First-principles data

BaGa2TeO6 (C2/c) | DFT (r2SCAN) | electron mass (at 21° from c): 1.6 m_e | electron mass (along b): 2.9 m_e | electron mass (at 5° from [101]): 5.5 m_e
Na4Ag2AsP (Amm2) | DFT (r2SCAN) | electron mass (along a): 0.13 m_e | electron mass (along b): 0.70 m_e | electron mass (along c): 0.95 m_e
NaTl2InBr6 (R-3) | r2SCAN+rVV10 | electron mass (in the ab plane): 1.2 m_e | electron mass (along c): 0.56 m_e
GaS (R3m) | r2SCAN+rVV10 | electron mass (in the ab plane): 0.43 m_e | electron mass (along c): 0.60 m_e
LaSc3Te6 (P2_1/m) | r2SCAN+rVV10 | electron mass (along b): 0.50 m_e | electron mass (at 2° from a): 1.3 m_e | electron mass (at 2° from the normal to the ab plane): 1.4 m_e
SrBePaN3 (P2_1/m) | DFT (r2SCAN) | electron mass (along b): 1.4 m_e | electron mass (at 10° from [10−1]): 2.3 m_e | electron mass (at 8° from [101]): 9.2 m_e
C19H13ClO (Pc) | r2SCAN+rVV10 | electron mass (along c): 3.0 m_e
KYP2O7 (P2_1/c) | DFT (r2SCAN) | electron mass (at 15° from [10−1]): 0.54 m_e | electron mass (along b): 0.56 m_e | electron mass (at 7° from [101]): 0.61 m_e
Li2LaNpTe4 (P2/m) | r2SCAN+rVV10 | electron mass (at 8° from c): 0.40 m_e | electron mass (along b): 0.49 m_e | electron mass (at 8° from the normal to the bc plane): 0.50 m_e
K2Se2 (P-62m) | r2SCAN+rVV10 | electron mass (in the ab plane): 2.7 m_e | electron mass (along c): 0.14 m_e
Ca2MnAl2Si3O13 (P2_1/m) | r2SCAN+U | electron mass (along b): 10 m_e
Na2Rh2NpS6 (C2/m) | DFT (r2SCAN) | electron mass (along b): 1.1 m_e | electron mass (at 6° from a): 1.1 m_e | electron mass (at 6° from the normal to the ab plane): 3.0 m_e
C2H3N3O5SZn2 (Pnma) | r2SCAN+rVV10 | electron mass (along a): 2.3 m_e | electron mass (along b): 4.1 m_e | electron mass (along c): 20 m_e
Cs2Mg2InCl7 (I4/mmm) | r2SCAN+rVV10 | electron mass (in the ab plane): 0.68 m_e | electron mass (along c): 1.4 m_e
γ-glycine (C2H5O2N) (P31) | r2SCAN+rVV10 | electron mass (in the ab plane): 2.2 m_e | electron mass (along c): 4.0 m_e
C16H15AgN4O3S (P-1) | r2SCAN+rVV10 | electron mass (at 6° from [110]): 1.1 m_e | electron mass (at 25° from a): 3.8 m_e | electron mass (normal to the ab plane): 25 m_e
C24H32Br2N4O6 (P-1) | r2SCAN+rVV10 | electron mass (along a): 3.0 m_e | electron mass (at 12° from the normal to the ac plane): 33 m_e